When 38.7Al$_2$O$_3$–54SrO–7.3P$_2$O$_5$ glass (mol%) is calculated with r2SCAN meta-GGA (remark: a learned potential made the glass), the total dielectric constant (electronic + ionic) is 9.051.